First-principles data

RuIrGaSi [F-43m]
functional: r2SCAN
CIE L*: 72
CIE 1976 a* coordinate: 2
color parameter b*: 0.00
C*ab: 2